Sc3RuPt2 (space group P-3m1) by DFT (r2SCAN) => maximum ρλ over the transport axes 9.78 ×10⁻¹⁶ Ω m²
a-Hf₀.₉Al₀.₁Ox by r2SCAN with HSE06's shift (remark: a learned potential made the glass) => calculated Tauc-plot optical bandgap 5.452 eV, refractive index (633 nm) 2.059
CrTlK₂I₆ (space group R3̄, rhombohedral) by r2SCAN+U+rVV10 => size of the I NMR quadrupolar coupling CQ 679 MHz, highest NQR transition frequency for I 204 MHz
NaLi2Sr2GaAs2Te2 (space group P21/c) by r2SCAN+rVV10 => ΔEf -1.2 eV atom⁻¹
CuLa₃O₂S₃ (space group Pnma, orthorhombic), zirconium-for-lanthanum substitution, crystallographic site 4c, frac. coords. [0.29, 0.25, 0.39] by r2SCAN with HSE06 band edges (remark: further charges may be stable) => no. of unpaired electrons for defect charge +1 0.00, no. of unpaired electrons for defect charge 0 1
Ga₄Zr₃LuLa₂ (space group C222, orthorhombic) by DFT (r2SCAN) => compression modulus 74 GPa
Au₂Pt₁₅La₂ (space group R3̄m, rhombohedral) by DFT (r2SCAN) => DOS at the Fermi level (SOC included) 0.73 per eV per atom
MoTaCa₂O₆ (space group P2₁/c, monoclinic), 600 K by r2SCAN+U => a-axis κph within one 100 nm crystallite 2.8 W/m·K, lattice contribution to the thermal conductivity along b within one grain of size 100 nm 2.7 W/m·K, intragrain lattice thermal conductivity along c for a grain size of 100 nm 2.8 W/m·K
SnMnO₃ (space group C2/c, monoclinic) by r2SCAN+U => Mn 3d electron count per atom (filled states) 5.2, Mn 3d-band center vs. VBM (occupied states) -2.48 eV, Sn 5s electron count per atom (filled states) 0.7, Sn 5s-band center vs. VBM (occupied states) -7.37 eV, Sn 5p electron count per atom (filled states) 0.9, Sn 5p-band center vs. VBM (occupied states) -4.87 eV
Tc₃La₂O₉ (space group P3̄c1, trigonal), (112̄2) face by DFT (r2SCAN) => γ_surf 1.5 J/m²
Ca₂N (space group R3̄m, rhombohedral) by r2SCAN+rVV10 => C11 109 GPa, C12 29.7 GPa, C13 5.9 GPa, C33 59.4 GPa, C44 3.5 GPa, C14 -1.3 GPa
Al₂GaAs₃ (space group P3m1, trigonal), (112̄0) face, 4.0 Å thick film by PBEsol+D3(BJ) (remark: doubtful: it includes the strain energy of another functional's geometry) => γ_surf 0.9 J/m²